DFT results

According to r2SCAN meta-GGA, MnSc2S4 in C2/m has a m$_h$* along b of 1.7 m0, a m$_h$ at 7° to [001] of 1.8 m0 and a m* of holes at 7° from the normal to (100) of 2.2 m0.
According to r2SCAN meta-GGA, SrAlF$_6$ in R-3m, rhombohedral has a J$_s$ of 0.12 T and a spin polarization P at the Fermi energy of -100 %.
According to HSE06 hybrid DFT, PbCdZnO4 in Imma has a calculated smallest direct gap of 1.21 eV, a calculated fundamental gap including spin–orbit effects of 1.22 eV and a calculated lowest direct energy gap with spin–orbit effects of 1.22 eV.
At the r2SCAN+U level, CaY3Mn4O12 in Pm (remark: without LO-TO splitting) shows a highest-frequency Γ mode without LO–TO splitting of 576 1/cm.
According to r2SCAN+rVV10, PaSn$_2$Br$_8$ in C2/m, monoclinic has a J$_s$ of 0.030 T.
At the PET-OMat-S (machine-learned potential) level, TaWIr$_6$ in P-6m2, hexagonal shows a frequency of the lowest Γ-point optical mode (negative values denote imaginary frequencies) of 93.61 1/cm.
At the PET-OMat-S (machine-learned potential) level, $\mathrm{Ge_{Sn}}$ in MgGa$_2$SnN$_4$ in I-42m, tetragonal (1 of 4 replaced) shows a substitution energy of -0.86 eV.
According to r2SCAN+rVV10, amorphous In66Hf28Zn6 oxide (remark: a learned potential made the glass) has a Cahill-Pohl minimum thermal conductivity at 300 K of 0.87 W/m-K, a κ$_{min}$ (Cahill-Pohl, high-T limit) of 0.96 W/m-K, a longitudinal acoustic (LA) sound velocity v$_{LA}$ of 4.78 km s⁻¹ and a transverse sound velocity v$_t$ of 2.38 km s⁻¹.